Compound	Symmetry	Method	Remark	Result
WSi<sub>3</sub>C<sub>4</sub>	Amm2	r²SCAN+SOC	-	cell volume V (Z = 2) 177.8 Å³; volume per atom 11.11 Å³
aluminum niobate (AlNbO<sub>4</sub>)	I-4m2	DFT (PBEsol)	doubtful: it relaxed to a cell whose proportions differ from the given one's by over 8%	conventional cell volume (Z = 2) 137.0 Å³
CaFeC<sub>2</sub>	Amm2	r2SCAN meta-GGA	-	volume of the conventional unit cell 105.1 Å³; number of formula units Z 2; volume per atom 13.14 Å³
Mg<sub>2</sub>GeSiN<sub>4</sub>	Pc	PET-MAD-S 1.6 (machine-learned potential)	-	cell volume V 178.9 Å³; number of formula units Z 2; volume per atom 11.18 Å³
HfTiIr<sub>2</sub>Au<sub>2</sub>Ga<sub>2</sub>	P-4m2	HSE06 hybrid DFT	-	conventional cell volume 127.6 Å³; number of atoms in the cell 8
Ba<sub>2</sub>TlNbO<sub>6</sub>	Fm-3m	HSE06 hybrid DFT	-	conventional cell volume 592.5 Å³; number of atoms in the cell 40; volume per atom 14.81 Å³
Sr<sub>2</sub>HfSi<sub>2</sub>O<sub>8</sub>	P4bm	DFT (PBE)	-	cell volume V 385.8 Å³; number of formula units Z 2
Al<sub>2</sub>BAs<sub>3</sub>	I-4m2	SCAN+rVV10	-	unit-cell volume (12 atoms) 234.3 Å³; volume per atom 19.53 Å³
Au<sub>5</sub>Cd<sub>8</sub>O<sub>2</sub>	I4/mmm	r2SCAN meta-GGA	-	unit cell volume 529.8 Å³; number of atoms in the cell 30
MgAs<sub>2</sub>Te<sub>4</sub>	R-3m	r²SCAN+rVV10	-	volume of the unit cell (hexagonal axes) 586.1 Å³; number of atoms in the cell 21; volume per atom 27.91 Å³
V<sub>2</sub>Rh	C2/m	HISS	-	unit cell volume (Z = 4) 157.0 Å³
Ca<sub>2</sub>As	I4/mmm	DFT (PBEsol)	-	unit cell volume (Z = 4) 316.5 Å³
FrGaS<sub>2</sub>	C2/c	DFT (PBEsol)	-	cell volume 497.4 Å³; number of formula units Z 4
SrAg2Si2	P4/nmm	r2SCAN meta-GGA	-	cell volume (10 atoms) 204.4 Å³
Ba(OH)<sub>2</sub>·H<sub>2</sub>O	Pmc2<sub>1</sub>	DFT (PBE)	-	volume of the unit cell 181.0 Å³; number of atoms in the cell 16
HfVS<sub>2</sub>Se<sub>2</sub>	P-3m1	rVV10	-	volume of the unit cell 132.2 Å³; number of formula units Z 1
SrCaSi<sub>4</sub>	P2/c	DFT (PBEsol)	-	cell volume 254.8 Å³; number of formula units Z 2; volume per atom 21.24 Å³
BiAlPAs	R3m	PET-OMat-S (machine-learned potential)	-	unit cell volume (hexagonal axes, 24 atoms) 670.3 Å³
Re<sub>3</sub>Fe<sub>3</sub>Pd<sub>2</sub>	Amm2	MACE-MPA-0 (machine-learned potential)	-	conventional cell volume 220.4 Å³; number of atoms in the cell 16
Ge<sub>2</sub>S<sub>3</sub>Te	Pm	optB88-vdW	-	volume of the conventional unit cell 139.4 Å³; number of formula units Z 1; volume per atom 23.24 Å³
SrMgO2	P4/nmm	AM05	-	cell volume V (Z = 2) 109.6 Å³
cesium oxide (Cs<sub>2</sub>O)	R-3m	SevenNet-0 (machine-learned potential)	-	conventional cell volume (hexagonal axes, 18 atoms) 721.2 Å³
Sr<sub>2</sub>PbHfO<sub>6</sub>	Fm-3m	DFT (PBEsol)	-	unit cell volume 574.6 Å³; number of formula units Z 4
Mg<sub>4</sub>Zn<sub>3</sub>O<sub>7</sub>	R3m	rigid-ion Morse (force field)	-	cell volume V (hexagonal axes, 42 atoms) 391.4 Å³
Al<sub>5</sub>WCo<sub>4</sub>	P4/mmm	r²SCAN+rVV10	-	unit cell volume 119.6 Å³; number of formula units Z 1
Ba2LaSbO6	R-3	DFT (PBEsol)	-	cell volume (hexagonal axes, Z = 3) 480.4 Å³; volume per atom 16.01 Å³
Cd<sub>2</sub>Sn<sub>2</sub>PSb<sub>3</sub>	C2	PET-OMat-S (machine-learned potential)	-	cell volume 536.8 Å³; number of atoms in the cell 16
Nb<sub>5</sub>In	P-62m	HSE06 hybrid DFT	-	volume of the unit cell 112.0 Å³; number of formula units Z 1
La3YO4Br2I2	I4mm	r²SCAN+D3(BJ)	-	volume of the conventional unit cell (24 atoms) 564.6 Å³
PtPd<sub>3</sub>Ni<sub>4</sub>	I4/mmm	EAM (force field)	-	cell volume V (Z = 2) 206.8 Å³
Li<sub>2</sub>SiSSe<sub>2</sub>	Cmc2<sub>1</sub>	PBEsol+D3	-	unit cell volume 503.9 Å³; number of atoms in the cell 24; volume per atom 21.00 Å³
shcherbinaite (vanadium pentoxide)	-	DFT (PBEsol)	-	unit cell volume (Z = 2) 176.9 Å³